DFT results

formula  space group  system  theory  remark  result  experimental value
CuScSnSeS2  Cmcm  -  DFT (r2SCAN)  -  crystallographic density D_x 4.97 g cm⁻³  -
SnBe₂SiAs₄  I4̄, tetragonal  vacant Be site, Wyckoff position 2c at (0, 0.5, 0.25), growth conditions giving the defect its lowest formation energy  r2SCAN with HSE06 band edges  further charges may be stable  formation energy ΔE_f with the Fermi level at the center of the bandgap 1.46 eV  -
PtRb₃H₅  P4/mbm, tetragonal  -  DFT (r2SCAN)  -  C11 25.1 GPa; C12 11.1 GPa; C13 11.3 GPa; C33 36.0 GPa; C44 6.6 GPa; C66 13.2 GPa  -
C4H15NO12Si5  P21  -  r2SCAN+SOC  -  energy separation of the spin-split valence bands 10 meV; spin-splitting parameter α of the valence band 0.06 eV Å; CB spin splitting 0.00 meV  -
elpasolite Rb2NaYF6  Fm-3m  holes  r2SCAN+SOC  The holes are so heavy that they may hop rather than move in bands, which the calculation assumes  600 K Seebeck coefficient when doped to 1e+18 carriers per cubic centimeter 878 uV/K; 600 K Seebeck coefficient when doped to 1e+19 carriers per cubic centimeter 680 uV/K; 600 K Seebeck coefficient when doped to 1e+20 carriers per cubic centimeter 482 uV/K; 600 K Seebeck coefficient when doped to 1e+21 carriers per cubic centimeter 282 uV/K  -
AmCeSe₃  Cmcm, orthorhombic  -  r2SCAN+rVV10  Four compounds that might be among its lowest competing phases went uncalculated, so the energy above the hull may be too low; One structure of this formula that might lie lower, CeAmSe3 (structure by analogy, space group P2_1/m, with 20 atoms in its primitive cell), went uncalculated, so the energy above the hull may be too low  convex hull distance ΔE_hull 100 meV/atom  -
BaSrPt4Sn2  P-6m2  -  DFT (r2SCAN)  -  spectral extent of optical hyperbolicity 0.82 eV; average interband ε₂ between 800 and 2500 nm 11  -
La₂TeS  R3m, rhombohedral  in the Y₂TeS lattice  hybrid DFT (HSE06)  -  calculated bandgap 0.0 eV  -
Zr4CuSnC2  P-6m2  -  DFT (r2SCAN)  -  Fermi-level DOS including spin-orbit effects 0.77 per eV per atom  -
baddeleyite-type hafnium oxide  -  F–Mg defect pair (Fᵢ–Mg_Hf)  hybrid DFT (HSE06)  Mg_Hf–F_i can rearrange into a lower defect; shallow levels aren't counted  lowest stable q -3 e  -
AgCaF₆  P1̄, triclinic  -  DFT (r2SCAN)  -  mean Ag spin magnetic moment including the spin polarization it induces 1 μB  -
zinc-blende cadmium selenide  -  under uniaxial strain of +3% in the [110] direction, other dimensions fixed  hybrid DFT (HSE06)  -  calculated bandgap 1.4 eV  unstrained CdSe (sphalerite, F-43m): band gap = 1.7 eV (300 K, direct)